{"compound": "nickel trialuminide", "space_group": "R-3m", "method": "EAM (force field)", "remark": "doubtful: it relaxed to a cell whose proportions differ from the given one's by over 8%", "unit cell volume (hexagonal axes) [Å³]": 184.2, "number of atoms in the cell": 12, "volume per atom [Å³]": 15.35}